Calculated properties

Task: estimate the PBEsol on HSE06 bands with spin–orbit coupling result for valence-band holes in InAl2N3 (Cmc2_1, #36) (remark: Along at least one direction, the mobility isn't converged).
Answer: drift mobility at 300 K 21 cm²/Vs, weighted mobility (T = 300 K) 63 cm²/Vs, diffusion coefficient D at 300 K 0.54 cm²/s, momentum scattering time (300 K) 24 fs, transport effective mass at 300 K 2.0 m₀ and multivalley density of states effective mass (300 K) 2.1 m₀